Formula, Symmetry, Method, Result
HfTaC2, R-3m, PBEsol, "ρ_el-ph (T = 300 K, lowest-resistivity direction) 13.42 μΩ cm; ratio of the largest to the smallest principal resistivity 1.12; electrical resistivity of a square nanowire 8 nm wide at room temperature 27.7 μΩ cm"
ScAsTe, P4/nmm, PBEsol, "ρ_el-ph (T = 300 K, lowest-resistivity direction) 22.92 μΩ cm; ratio of the largest to the smallest principal resistivity 3.77; phonon-limited electrical resistivity at 77 K from the Ziman formula 5.26 μΩ cm; temperature coefficient of resistivity (TCR) due to electron-phonon scattering at room temperature 0.35 % per K; Drude scattering time τ at room temperature 6.5 fs; DFT-PBEsol intraband plasma frequency 4.98 eV"
Pt3PdLi4H4, P4/mmm, r2SCAN, "ρ_el-ph (T = 300 K, lowest-resistivity direction) 2.12 μΩ cm; ratio of the largest to the smallest principal resistivity 2.10; ρ_ph(77 K) from Ziman's formula with r2SCAN 0.43 μΩ cm; phonon-limited (1/ρ)(dρ/dT) at room temperature from r2SCAN 0.528 % per K; Drude mean free time of electrons at room temperature from the r2SCAN functional 24.1 fs; r2SCAN plasma frequency 7.89 eV"
Ca3Al2Ge2, Immm, PBEsol, "ρ_el-ph (T = 300 K, lowest-resistivity direction) 26.14 μΩ cm; ratio of the largest to the smallest principal resistivity 10.83; phonon-limited electrical resistivity at 77 K from the Ziman formula 6.69 μΩ cm; temperature coefficient of resistivity (TCR) due to electron-phonon scattering at room temperature 0.36 % per K; Drude scattering time τ at room temperature 16.9 fs; DFT-PBEsol intraband plasma frequency 2.61 eV"
CaNiBN, P4/nmm, PBEsol, "ρ_el-ph (T = 300 K, lowest-resistivity direction) 31.07 μΩ cm; ratio of the largest to the smallest principal resistivity 4.27; phonon-limited electrical resistivity at 77 K from the Ziman formula 2.73 μΩ cm; temperature coefficient of resistivity (TCR) due to electron-phonon scattering at room temperature 0.48 % per K; Drude scattering time τ at room temperature 21.1 fs; DFT-PBEsol intraband plasma frequency 2.36 eV"
CdAu2Pd, P4/mmm, r2SCAN, "ρ_el-ph (T = 300 K, lowest-resistivity direction) 3.45 μΩ cm; ratio of the largest to the smallest principal resistivity 2.52; ρ_ph(77 K) from Ziman's formula with r2SCAN 0.89 μΩ cm; phonon-limited (1/ρ)(dρ/dT) at room temperature from r2SCAN 0.34 % per K; Drude mean free time of electrons at room temperature from the r2SCAN functional 29.5 fs; r2SCAN plasma frequency 6.20 eV"
PdY, Cmcm, r2SCAN, "ρ_el-ph (T = 300 K, lowest-resistivity direction) 10.90 μΩ cm"
D022 Ni3V, I4/mmm, PBEsol, "ρ_el-ph (T = 300 K, lowest-resistivity direction) 13.48 μΩ cm; ratio of the largest to the smallest principal resistivity 1.04; phonon-limited electrical resistivity at 77 K from the Ziman formula 1.29 μΩ cm; temperature coefficient of resistivity (TCR) due to electron-phonon scattering at room temperature 0.39 % per K; Drude scattering time τ at room temperature 23.8 fs; DFT-PBEsol intraband plasma frequency 3.86 eV"